Simulation summary

According to DFT (r2SCAN), NaAu [Pm-3m, No. 221] has a plasma energy (minimum over polarisation directions) of 4.55 eV, an α<sub>sol</sub> (flat surface) of 45 %, a plasmonic figure of merit −ε′/ε″ at 633 nm of 0.00, a reflectivity R(λ = 633 nm) of 56 %, a daylight transmittance at a film thickness of 10 nm of 15 % and a polarised reflectance contrast ΔR at 633 nm of 0 points.